First-principles data

Al2 Ga2 Li4 S5 Se3 [#1] by PET-MAD-S 1.6+D3(BJ) (machine-learned potential) -> unit cell volume (16 atoms) 330.9 Å³
Fe1 Ir1 Pt2 Rh4 [#10] by r²SCAN -> unit cell volume (Z = 1) 112.5 Å³, volume per atom 14.06 Å³
As4 Mo1 Ti3 [#164] by r²SCAN -> unit cell volume (Z = 1) 138.1 Å³
rock-salt NaF by PBE+D3(BJ) -> unit cell volume 100.2 Å³, number of formula units Z 4, volume per atom 12.52 Å³
Au2 Ga1 Mg2 [#12] by HSE -> unit cell volume 190.0 Å³, number of formula units Z 2
Ga3 Np1 [#221] by r²SCAN -> unit cell volume (Z = 1) 77.40 Å³, volume per atom 19.35 Å³
Mg1 O2 Zn1 [#40] by rigid-ion Morse (force field) -> unit cell volume (32 atoms) 396.1 Å³, volume per atom 12.38 Å³
Pd5PtCu6 [C2/m] by r²SCAN -> unit cell volume 321.8 Å³, number of atoms in the cell 24
Al1 Mo2 W1 [#225] by PET-OMAD-S (machine-learned potential) -> unit cell volume (Z = 4) 242.9 Å³, volume per atom 15.18 Å³
Cl1 Sb1 Se1 [#11] by DFT-LDA -> unit cell volume 158.9 Å³, number of formula units Z 2, volume per atom 26.48 Å³
ScAuSn [P63mc] by r²SCAN -> unit cell volume 128.8 Å³, number of atoms in the cell 6
O3 Pb1 S1 [#62] by r²SCAN -> unit cell volume 296.6 Å³, number of atoms in the cell 20
Cu7 Li11 Sb2 [#164] by r²SCAN -> unit cell volume 308.2 Å³, number of atoms in the cell 20
O3 Sm1 Tm1 [#62] by r2SCAN+rVV10 -> unit cell volume 278.4 Å³, number of formula units Z 4
P1 Pt1 Zr1 [#187] by r²SCAN -> unit cell volume 51.03 Å³, number of atoms in the cell 3, volume per atom 17.01 Å³
Au8 Rh1 [#139] by MACE-MPA-0 (machine-learned potential) -> unit cell volume (18 atoms) 316.9 Å³
Ba1 O3 Sr2 [#71] by MACE-MPA-0 (machine-learned potential) -> unit cell volume (12 atoms) 227.6 Å³
C3 S2 Ti6 [#12] by HSE -> unit cell volume 284.8 Å³, number of formula units Z 2
perovskite BaZrS3 [Pnma] by BEEF-vdW -> unit cell volume 509.6 Å³, number of atoms in the cell 20
BaPt2SnBi [P21/m] by r2SCAN+rVV10 -> unit cell volume (Z = 2) 249.0 Å³, volume per atom 24.90 Å³
Ga2 Lu3 Mn3 Si1 [#174] by GGA-PBEsol -> unit cell volume 155.0 Å³, number of atoms in the cell 9
Cl2 Sr1 [#189] by GGA-PBEsol -> unit cell volume 220.9 Å³, number of atoms in the cell 9
Mo3 P4 [#194] by r²SCAN -> unit cell volume 206.9 Å³, number of atoms in the cell 14, volume per atom 14.78 Å³
Si3ZrO8 [Cmmm] by SevenNet-l3i5 (machine-learned potential) -> unit cell volume (24 atoms) 232.3 Å³
hexagonal GeSb2Te4 [R-3m] by rVV10 -> unit cell volume (hexagonal axes) 664.1 Å³, number of formula units Z 3, volume per atom 31.62 Å³
As1 Ca2 P1 Sn2 [#99] by PET-MAD-S 1.6 (machine-learned potential) -> unit cell volume 158.2 Å³, number of formula units Z 1
Te3 Zn1 Zr1 [#6] by r2SCAN+rVV10 -> unit cell volume 2418 Å³, number of formula units Z 16
Ac2 Cu2 O5 [#12] by r²SCAN -> unit cell volume (18 atoms) 275.0 Å³
Al4 Sn1 [#87] by mBEEF -> unit cell volume 182.2 Å³, number of formula units Z 2, volume per atom 18.22 Å³
C1 Si3 [#156] by GFN1-xTB (tight binding) -> unit cell volume 65.13 Å³, number of atoms in the cell 4
Cu2 Pt3 W1 [#123] by r²SCAN -> unit cell volume 84.43 Å³, number of formula units Z 1, volume per atom 14.07 Å³
In2 Sn1 Te5 [#1] by GGA-PBEsol -> unit cell volume 300.2 Å³, number of atoms in the cell 8, volume per atom 37.53 Å³